DFT results

We ran r2SCAN+U on Sr3LaMn4O12 (space group Pmm2) and found that its ħω_p is 3.01 eV, its √⟨v_F²⟩ is 6.36 ×10⁵ m/s, its figure of merit ρ$_{0λ}$ is 35.7 ×10⁻¹⁶ Ω m², its plasma frequency along the direction where it is lowest is 0.67 eV, its ω$_p$,max is 3.67 eV and its figure of merit ρλ along the optimal transport axis is 24.2 ×10⁻¹⁶ Ω m².